DFT results

| Crystal | Symmetry | Case | Functional | Result | experimental value |
|---|---|---|---|---|---|
| α-tin(II) sulfide | No. 62 | - | DFT-HSE06 | computed band gap 1.36 eV | band gap 1.1 eV (orthorhombic, approximate) |
| KLaTi2O6 | P4/mmm | - | DFT-PBE | density 5.04 g/cm³; energy above competing phases 2 meV/atom; cohesive energy 6.48 eV/atom | - |
| CaMgMn2Ge2 | P4mm | - | DFT-r2SCAN | density 4.52 g/cm³; cohesive energy 3.45 eV/atom; states at Fermi level 0.172 per eV per atom | - |
| L12 Au$_3$Pd | - | - | DFT-r2SCAN | magnetic moment 0.00 μB per atom | - |
| H$_6$Mg$_2$Ru | No. 225 | - | DFT-r2SCAN | formation energy -0.40 eV per atom | - |
| CoInLi$_2$O$_4$ | No. 91 | - | r2SCAN+U | density 5.52 g/cm³; energy above competing phases 58 meV/atom | - |
| AlCTi$_2$ MAX phase | No. 194 | biaxial ε$_∥$ = -1.5%, (0001) plane | DFT-PBEsol | resistivity from phonons at 300 K (in the basal plane) 8.340 μΩ cm; resistivity from phonons at 300 K (along c) 33.12 μΩ cm; electron-phonon coupling constant λ 0.154; electrons' mean free path at 300 K 15.85 nm | unstrained AlCTi2 (P63/mmc): resistivity 23 μΩ cm (300 K), resistivity 22.7 μΩ cm (ceramic) |
| MnO$_3$Tc | No. 2 | transition: Néel | PBE force theorem | Curie-Weiss temperature by the force theorem -471 K | - |